Calculated properties

At the DFT-PBEsol level, ScTiRu6B in P42/mmc shows a cell volume (Z = 2) of 244.4 Å³.

According to OFR2, Y3Sb2Te in P-3m1 has a unit cell volume of 172.8 Å³, a number of atoms in the cell of 6 and a volume per atom of 28.81 Å³.

According to DFT (LDA), B2 Mo2 Ta1 in P4/mbm, No. 127 has a cell volume of 113.9 Å³, a number of formula units Z of 2 and a volume per atom of 11.39 Å³.

According to r2SCAN+rVV10, ordered GeS₁.₅Te₀.₅ in P3m1, No. 156 has a conventional cell volume of 129.5 Å³, a number of atoms in the cell of 6 and a volume per atom of 21.59 Å³.

According to DFT (r2SCAN), C1 S1 Sc4 Se2 in P2/m, No. 10 has a conventional cell volume of 141.8 Å³ and a number of atoms in the cell of 8.

At the PET-OMat-S (machine-learned potential) level, As1 Nb1 P1 W1 in Imm2, No. 44 shows a cell volume V (8 atoms) of 130.1 Å³.

At the r2SCAN+rVV10 level, Bi1 Br3 Cd3 in Pm, No. 6 shows a unit cell volume (Z = 1) of 236.0 Å³.

According to rSCAN, Al1 Cs1 Si1 in P-6m2, No. 187 has a unit-cell volume (Z = 1) of 98.02 Å³.

At the hybrid DFT (HSE06) level, S3 Tb2 in Pnma, No. 62 shows a cell volume V (20 atoms) of 433.2 Å³.

According to hybrid DFT (HSE06), Li3Zr4Ni4In3Pb in R3m has a unit-cell volume (hexagonal axes) of 739.8 Å³, a number of atoms in the cell of 45 and a volume per atom of 16.44 Å³.

According to rev-vdW-DF2, Cd1 O2 Sn1 in Aem2, No. 39 has a conventional cell volume of 249.6 Å³, a number of formula units Z of 4 and a volume per atom of 15.60 Å³.

According to PET-MAD-S 1.6 (machine-learned potential), As2 In3 Sb1 in Pmn2₁, No. 31 has a volume of the conventional unit cell (12 atoms) of 365.4 Å³.

According to DFT (r2SCAN), Be1 H6 Rb2 Sr1 in P2₁, No. 4 has a cell volume of 1303 Å³ and a number of formula units Z of 8.

At the DFT (r2SCAN) level, Cu5 Ge3 La2 in Ibam, No. 72 shows a conventional cell volume (Z = 4) of 713.2 Å³ and a volume per atom of 17.83 Å³.

According to r2SCAN+rVV10, As2 Ca1 Sn2 in R-3m, No. 166 has a conventional cell volume (hexagonal axes) of 389.1 Å³, a number of formula units Z of 3 and a volume per atom of 25.94 Å³.

According to r2SCAN+D3(BJ), hexagonal ZnSe has a cell volume (Z = 2) of 88.99 Å³ and a volume per atom of 22.25 Å³.

At the DFT (r2SCAN) level, Na2ScAlS4 in P2/m shows a volume of the unit cell (Z = 1) of 151.8 Å³.

At the r2SCAN+SOC level, N5 Sc4 Zr1 in I4/m, No. 87 shows a unit cell volume of 229.8 Å³ and a number of formula units Z of 2.

According to DFT (r2SCAN), RbNa3SnO3 in R-3 has a volume of the unit cell (hexagonal axes, Z = 6) of 1084 Å³.

According to PET-OMat-S (machine-learned potential), C2 Ge1 Sn1 in R3m, No. 160 has a unit cell volume (hexagonal axes) of 177.1 Å³ and a number of formula units Z of 3.

At the DFT-PBEsol level, Au5 Ni1 in C2/m, No. 12 shows a unit cell volume of 191.2 Å³, a number of atoms in the cell of 12 and a volume per atom of 15.93 Å³.

According to DFT (r2SCAN), O4 Pb1 Zr1 in I4₁/a, No. 88 has a cell volume V of 292.1 Å³ and a number of formula units Z of 4.

At the GFN1-xTB (tight binding) level, Ge3 Si2 Sn1 in P3m1, No. 156 shows a volume of the conventional unit cell of 147.1 Å³ and a number of formula units Z of 1.

According to hybrid DFT (HSE06), delafossite CuGaO₂ in R-3m, No. 166 has a unit cell volume (hexagonal axes, Z = 3) of 131.8 Å³.